First-principles data

Calculations on CaCu2O4 (I4_1/a, tetragonal) with DFT (r2SCAN) yield a unit cell volume of 305.8 Å³ and a number of formula units Z of 4.

With DFT (PBEsol), we obtain for Na8SnGeO6 (P1) a unit cell volume of 255.7 Å³ and a number of atoms in the cell of 16.

With DFT (r2SCAN), we obtain for Nb3V (Cmcm) a unit cell volume of 269.9 Å³ and a number of atoms in the cell of 16.

Calculations on Cs2SnCl2I2 (I4/mmm) with hybrid DFT (HSE06) yield a unit cell volume of 614.3 Å³ and a number of atoms in the cell of 14.

With TM, we obtain for Cs2AcLaSeS3 (Pm) a unit cell volume of 272.7 Å³ and a number of atoms in the cell of 8.

With DFT (PBE), we obtain for TiNbRu2 (Pmma) a unit cell volume (8 atoms) of 122.2 Å³ and a volume per atom of 15.28 Å³.

Calculations on Zn2WO4 (C2/c) with r2SCAN+U yield a unit cell volume (Z = 4) of 374.6 Å³.

Calculations on Hf2ZrTa3Cu2 (I4mm, tetragonal) with DFT (PBEsol) (remark: doubtful: it relaxed to a cell whose proportions differ from the given one's by over 8%) yield a unit cell volume (16 atoms) of 280.5 Å³.

With r2SCAN+rVV10, we obtain for Na2PbO2 (P-1, triclinic) a unit cell volume (Z = 4) of 327.4 Å³.

Calculations on AgCN (P6mm, hexagonal) with PBEsol+D3(BJ) yield a unit cell volume of 46.16 Å³ and a number of formula units Z of 1.

With DFT (PBE), we obtain for Sc3Hf3FeGa2 (P-62m, hexagonal) a unit cell volume of 179.5 Å³ and a number of atoms in the cell of 9.

Calculations on Mg4CdTe5 (I-4m2, tetragonal) with DFT (r2SCAN) yield a unit cell volume (20 atoms) of 680.4 Å³.

With DFT (r2SCAN), we obtain for Co13Zn2GeN3 (C2/m) a unit cell volume (Z = 2) of 393.7 Å³ and a volume per atom of 10.36 Å³.

With DFT (r2SCAN), we obtain for CaLa3In2 (Pmma, orthorhombic) a unit cell volume of 785.8 Å³, a number of atoms in the cell of 24 and a volume per atom of 32.74 Å³.

With DFT (r2SCAN), we obtain for half-Heusler ScPdSb (F-43m, cubic) a unit cell volume (12 atoms) of 255.8 Å³.

With PET-OMat-S (machine-learned potential), we obtain for Hf2Fe7 (C2/m, monoclinic) a unit cell volume of 238.6 Å³ and a number of atoms in the cell of 18.

With r2SCAN+rVV10, we obtain for α-PbO (P4/nmm) a unit cell volume (4 atoms) of 79.32 Å³.

Calculations on BeMn2F6 (Pnma, orthorhombic) with r2SCAN+U yield a unit cell volume (Z = 4) of 399.6 Å³.

With DFT (PBEsol), we obtain for ScHfRhCo (F-43m, cubic) a unit cell volume (16 atoms) of 252.5 Å³.

With DFT (r2SCAN), we obtain for CaHgCl2 (R-3m, rhombohedral) a unit cell volume (hexagonal axes) of 395.0 Å³ and a number of formula units Z of 3.

With DFT (PBEsol), we obtain for Ba2MgZnN (P4/mmm, tetragonal) a unit cell volume (5 atoms) of 132.3 Å³.

Calculations on YMg5Ir2 (Immm, orthorhombic) with DFT (r2SCAN) yield a unit cell volume (16 atoms) of 326.2 Å³ and a volume per atom of 20.39 Å³.

With DFT (r2SCAN), we obtain for MnFe5Pt6 (Cmmm, orthorhombic) (remark: not the ground state) a unit cell volume of 338.3 Å³ and a number of formula units Z of 2.

With SevenNet-0 (machine-learned potential), we obtain for AgIF6 (Fm-3m, cubic) a unit cell volume (Z = 4) of 713.4 Å³.

With DFT (LDA), we obtain for YPO2S (P3m1) a unit cell volume (Z = 1) of 71.78 Å³.

Calculations on Sc2InYN4 (P4mm) with DFT (PBEsol) yield a unit cell volume (8 atoms) of 99.12 Å³.

With DFT (PBEsol), we obtain for PbSn4Te5 (I4/m, tetragonal) a unit cell volume of 631.7 Å³, a number of formula units Z of 2 and a volume per atom of 31.59 Å³.

With r2SCAN+U+rVV10, we obtain for Ag4CuCl8 (C2/m) a unit cell volume of 584.2 Å³ and a number of atoms in the cell of 26.

Calculations on Ge4Se3S (Pm, monoclinic) with hybrid DFT (HSE06) yield a unit cell volume of 188.2 Å³ and a number of formula units Z of 1.

Calculations on Cs3V2O5F4 (P1, triclinic) with DFT (r2SCAN) yield a unit cell volume (28 atoms) of 586.3 Å³ and a volume per atom of 20.94 Å³.

Calculations on BaAg2SiTe4 (I-42m, tetragonal) with r2SCAN+rVV10 yield a unit cell volume of 505.4 Å³, a number of formula units Z of 2 and a volume per atom of 31.59 Å³.

With PET-OMat-S (machine-learned potential), we obtain for TiSiC2 (P6_3mc, hexagonal) a unit cell volume of 95.36 Å³ and a number of atoms in the cell of 8.